Computed values

crystal; symmetry; case; method; remark; result
GaCu₃La₂; Pmm2; -; DFT (r2SCAN); -; "450 nm reflectance 45 %; 550 nm reflectance 54 %; 633 nm reflectance 70 %; 650 nm reflectance 71 %"
Sn₂Fe₂NbTaLi₂; Pmn2₁; 2/2 superlattice; DFT-LDA; doubtful; hole effective mass (harmonic mean over directions) 0.908 mₑ
SnZr₂Mg; P4/mmm; -; DFT (r2SCAN); -; "bare Drude plasma energy 4.68 eV; lowest unscreened intraband plasma energy over electric-field directions 4.04 eV; lowest plasmon energy 15.53 eV; solar absorptance of an opaque sample 45 %; T_vis of a 10 nm film 28 %; spectral extent of optical hyperbolicity 0.00 eV"
AlNaSe₂; R3̄m; -; LC-ωPBE; -; theoretical smallest direct gap 7.808 eV
Ga₂Rh₃Fe; P4/mmm; -; DFT (r2SCAN); -; "intraband plasma frequency 4.28 eV; rms band velocity at the Fermi level 5.20 ×10⁵ m/s; resistivity–mean free path product (ρλ) 17.7 ×10⁻¹⁶ Ω m²; lowest plasma frequency ωp 3.73 eV; Drude plasma energy (maximum over directions) 4.53 eV; ρλ product along the best axis 14.7 ×10⁻¹⁶ Ω m²"
Ta₂ZrTe₆; C2/m; -; r2SCAN+rVV10; -; mean imaginary part of the interband dielectric function from 800 to 2500 nm 16
Sr2Ag3GaAl4; P-4m2; -; DFT (r2SCAN); -; "average Bader charge of Sr 1.37 e; average Bader charge of Ag -1.67 e; average Bader charge of Ga -1.04 e; average Bader charge of Al 0.82 e"
Y4ZnS3; I4/mmm; -; DFT (r2SCAN); -; median phonon energy weighted by contribution to the resistivity at 77 K 16 meV
NiBaTeO₆; P312; -; DFT (r2SCAN); -; "refractive index n⊥ for polarisation normal to c 2.313; refractive index for light polarized along the c axis 1.861"
Ni4As3SeS4; R3; -; DFT (r2SCAN); -; theoretical VBM–CBM gap 0.0 eV
RbKCs₂Te₆; Cm; -; optPBE-vdW; -; formation energy from the elements -0.8 eV atom⁻¹
Mn₃NiZnO₈; R3̄m; -; r2SCAN+U; -; "shear modulus 68 GPa; Young's modulus (Y) 172 GPa"